DFT results

## Cd5OS4 (space group #82)
r2SCAN+rVV10 results
magnetic moment: 0.0 μB/atom

## SnGe7Si4 (space group #6), neutral H(i), 24 atoms per supercell
optB86b-vdW results
calculated energy separation between the highest filled and lowest empty states: 0.000 eV

## Sc2Rh5In (space group #55)
r2SCAN results
cell volume per atom: 16 A^3/atom

## GaAlS3 (space group #9)
GW (G₀W₀@r2SCAN) results
calculated electronic band gap: 4.0 eV

## Sr3In8Al3 (space group #71)
r2SCAN results
plasma energy ħω_p: 4.45 eV
vF,rms: 7.50 ×10⁵ m/s
ρ0λ product: 20.0 ×10⁻¹⁶ Ω m²
minimum plasma frequency: 3.65 eV
maximum plasma frequency: 5.13 eV
product of resistivity and electron mean free path along the most favourable axis: 15.1 ×10⁻¹⁶ Ω m²

## RbNaNb2Se4 (space group #160)
r2SCAN+rVV10 results
cell volume per atom: 22 A^3/atom

## BaIrCu2 (space group #166)
r2SCAN results
unscreened Drude plasma frequency ħω_p: 3.78 eV
minimum principal-axis bare plasma energy ħω_p,min: 2.39 eV
energy of the lowest-lying plasmon: 6.36 eV
absorptance averaged over the solar spectrum in the opaque limit: 48 %
daylight transmittance of a 10 nm film: 28 %
hyperbolic window width: 0.00 eV

## sarcopside Fe3(PO4)2 (space group P21/c)
r2SCAN+U results
magnetization: 0.31 T